First-principles data

formula  symmetry  theory  dω/dP of the highest-frequency phonon [cm-1/GPa]  mode Grüneisen parameter γ of the highest optical phonon  smallest Gruneisen parameter of phonon modes at 50 cm-1 and above  K [GPa]
alpha-Co2Si  -  r2SCAN  3.1  1.67  1.2  232
Zr3N2  Immm  r2SCAN  3.9  1.43  0.45  191
ordered AlSb0.25As0.75  P-43m  r2SCAN+rVV10  4.6  0.82  -1.4  71
CsLi(NH2)2  P6222  r2SCAN  12.2  0.07  -1.9  20